DFT results

| formula | symmetry | case | theory | result |
|---|---|---|---|---|
| BaDy2O4 | Pnma | - | DFT (r2SCAN) | bulk modulus 127 GPa |
| C14H13NOS | P21 | - | r2SCAN+rVV10 | electron density of states mass 13 m_e; effective density of conduction states at 300 K 1.2e+21 per cm³; distance to the next conduction band 0.00 eV; hole mass 10 m_e; hole density of states mass 7.7 m_e; effective density of valence states at 300 K 5.4e+20 per cm³ |
| La4ZnTe3 | Cmmm | - | DFT (r2SCAN) | ratio of the second-greatest to the greatest of the three principal plasma energies 0.70; share of sunlight that a flat surface absorbs 56 %; transmittance of daylight through a film 10 nm thick 66 %; plasmonic quality −ε1/ε2 at 633 nm 0.17; reflectance at 633 nm 36 %; contrast of the reflectance between polarisations at 633 nm 9 points |
| In2AsP | I-42d | interstitial P, in the growth that favours it most | r2SCAN+rVV10 with HSE06 band edges | formation energy with Fermi level in mid gap 2.54 eV |